Calculated properties

NiPd2F8 (C2/m)
functional: r²SCAN+U
cell volume: 269.7 Å³
number of formula units Z: 2
volume per atom: 12.26 Å³

YSc2In3N6 (C2/m)
functional: PBEsol
cell volume: 297.9 Å³
number of atoms in the cell: 24

tetragonal YZrSb (P4/nmm)
functional: r²SCAN
cell volume (6 atoms): 153.1 Å³

orthorhombic Y5Pd2Te2 (Cmce)
functional: r²SCAN+rVV10
cell volume (36 atoms): 940.7 Å³
volume per atom: 26.13 Å³

Ti3Sn (Pm-3n)
functional: HSE06
cell volume (8 atoms): 141.8 Å³

trigonal CoNi7Si4 (P-3m1)
functional: revPBE
cell volume (Z = 1): 134.9 Å³

orthorhombic ZrTaOs (Imma)
functional: r²SCAN
cell volume: 221.0 Å³
number of atoms in the cell: 12
volume per atom: 18.42 Å³

trigonal Cs3Bi2AsF18 (P-3)
functional: PET-MAD-S 1.6 (machine-learned potential)
cell volume: 442.2 Å³
number of atoms in the cell: 24

orthorhombic KBaCrO3 (Cmce)
functional: PBE+U
cell volume: 896.6 Å³
number of formula units Z: 8
volume per atom: 18.68 Å³

cubic perovskite BaNbO3 (Pm-3m)
functional: HSE06
cell volume (5 atoms): 67.93 Å³
volume per atom: 13.59 Å³

Bi2InSbS6 (Cm)
functional: PET-OMat-S+D3(BJ) (machine-learned potential)
cell volume (Z = 2): 473.1 Å³
volume per atom: 23.66 Å³

orthorhombic Mg2Cd3O5 (Imm2)
functional: SevenNet-0 (machine-learned potential)
cell volume: 300.4 Å³
number of atoms in the cell: 20
volume per atom: 15.02 Å³

orthorhombic magnesium peroxide (MgO2) (Immm)
functional: r²SCAN
cell volume: 56.88 Å³
number of atoms in the cell: 6

trigonal CdMg2Bi2 (P-3m1)
functional: TPSS
cell volume (5 atoms): 145.0 Å³

orthorhombic MgZn5N4 (Pmmn)
functional: r²SCAN
cell volume: 234.0 Å³
number of atoms in the cell: 20

monoclinic HfZrS4 (P2/m)
functional: PBE+D3(BJ)
cell volume (6 atoms): 129.9 Å³
volume per atom: 21.65 Å³

cubic Hf2MnIr (Fm-3m)
functional: WC
cell volume: 259.7 Å³
number of atoms in the cell: 16

monoclinic ScCrW4 (Cm)
functional: r²SCAN
cell volume (Z = 2): 189.7 Å³
volume per atom: 15.80 Å³

tetragonal HfZr2NbO8 (P-4m2)
functional: PBE
cell volume: 134.6 Å³
number of formula units Z: 1

rhombohedral GeHfCSn (R3m)
functional: PET-OMAD-S (machine-learned potential)
cell volume (hexagonal axes): 230.2 Å³
number of atoms in the cell: 12

Li (Fm-3m)
functional: AM05
cell volume: 80.59 Å³
number of atoms in the cell: 4
volume per atom: 20.15 Å³

scotlandite (lead sulfite)
functional: r²SCAN
cell volume (Z = 2): 147.0 Å³

cubic BaPtAl (P213)
functional: r²SCAN
cell volume: 327.5 Å³
number of atoms in the cell: 12

orthorhombic KCuS (Pnma)
functional: HSE06
cell volume: 386.6 Å³
number of formula units Z: 4